DFT results

Task: estimate the HSE06 hybrid DFT result for ZrCuSiAs-type LaZnAsO (P4/nmm).
Answer: volume of the conventional unit cell (8 atoms) 153.1 Å³

Q: What does GGA-PBE give for GeSiO4 (F-43m) (remark: doubtful)?
A: The volume of the conventional unit cell is 460.9 Å³ and the number of formula units Z is 4.

Task: estimate the r2SCAN+U+rVV10 result for Rb2NiAuBr6 (I4/mmm).
Answer: volume of the conventional unit cell (20 atoms) 590.4 Å³ and volume per atom 29.52 Å³

Q: What does GGA-PBE give for rock-salt RbH (Fm-3m)?
A: The volume of the conventional unit cell (Z = 4) is 219.3 Å³ and the volume per atom is 27.41 Å³.

Q: What does r2SCAN meta-GGA give for ScPt<sub>2</sub>Sn<sub>2</sub> (P2<sub>1</sub>/m, #11)?
A: The volume of the conventional unit cell (Z = 2) is 206.4 Å³.

Task: estimate the SCAN result for O3-NaRhO<sub>2</sub>.
Answer: volume of the conventional unit cell (hexagonal axes, Z = 3) 128.1 Å³

Q: What does r2SCAN+rVV10 give for Ba<sub>4</sub>N<sub>2</sub>ClF (R-3m, #166)?
A: The volume of the conventional unit cell (hexagonal axes) is 595.4 Å³ and the number of formula units Z is 3.

Q: What does r2SCAN meta-GGA give for La6Ir3Sn (P21/m)?
A: The volume of the conventional unit cell (20 atoms) is 611.2 Å³.

Q: What does GGA-PBEsol give for SrNiSO<sub>6</sub> (P312, #149)?
A: The volume of the conventional unit cell (Z = 1) is 102.6 Å³.

Q: What does r2SCAN meta-GGA give for Cs<sub>2</sub>LaF<sub>6</sub> (P-62m, #189)?
A: The volume of the conventional unit cell (Z = 1) is 179.2 Å³ and the volume per atom is 19.91 Å³.

Task: estimate the r2SCAN meta-GGA result for MgCu<sub>4</sub>S<sub>3</sub>Te<sub>2</sub> (R3m, #160).
Answer: volume of the conventional unit cell (hexagonal axes, 30 atoms) 634.6 Å³ and volume per atom 21.15 Å³

Task: estimate the r2SCAN meta-GGA result for Zr5MnSb2 (I4/mcm).
Answer: volume of the conventional unit cell 689.3 Å³ and number of atoms in the cell 32